Computed values

1. trigonal BaGaGeH (P3m1, #156): r²SCAN calculated nonpolar reference bandgap 0.30 eV
2. cubic In₂O₇V₂ (Fd3̄m, #227): r2SCAN+U energy above hull (E_hull) 69 meV per atom, ρ_calc 6.18 g/cm³
3. orthorhombic I₃InSr (Cmcm, #63): r2SCAN+rVV10 average electron effective mass 0.57 m_e
4. trigonal lithium hexahydroxoplatinate(IV) (P3̄, #147): r2SCAN+rVV10 volume per atom 7.3 Å³/atom
5. orthorhombic B₄Fe₂Ir₂RhY₂ (Fmmm, #69): r²SCAN heat of formation -0.61 eV per atom
6. Cr4InGeN2 (P-6m2): r²SCAN indium electric field gradient (V_zz) -19.4 ×10²¹ V/m², η_Q(In) 0.00, absolute value of the nuclear quadrupole coupling constant of indium 363 MHz, highest NQR transition frequency for In 60.4 MHz, germanium electric field gradient (V_zz) -15.4 ×10²¹ V/m², η_Q(Ge) 0.00
7. tetragonal Cu₁₂SiZn₃ (P4/mmm, #123): r²SCAN volume per atom 11.8 Å³/atom
8. tetragonal B₂HfMg₂Rh₅ (P4/mbm, #127): r²SCAN DOS at the Fermi level 0.23 per eV per atom
9. orthorhombic GePdPt₆ (Fmmm, #69): r²SCAN Pd 4d PDOS at E_F (states/eV/Pd atom) 0.95, Pt 5d PDOS at E_F (states/eV/Pt atom) 1.30, Ge 4s PDOS at E_F (states/eV/Ge atom) 0.085, Ge 4p PDOS at E_F (states/eV/Ge atom) 0.14
10. orthorhombic Au₂CoIn (Pmmm, #47): SevenNet-0 (machine-learned potential) bulk modulus K 115 GPa
11. Ba2PtZrO6 (Fm-3m): r2SCAN shifted to the HSE06 gap photon energy at which the direct absorption coefficient reaches 10 μm⁻¹ 4.52 eV, direct absorption coefficient at 589 nm 0.00 per μm, ideal solar cell efficiency for a 0.5 μm thick absorber with direct absorption only 0.7 %
12. tetragonal Ca₅In₂Sn (I4/mcm, #140): r²SCAN C_abs/V of a small sphere in water (400–700 nm) 30 μm²/μm³, C_abs/V of a small sphere in water (700–1350 nm) 7.0 μm²/μm³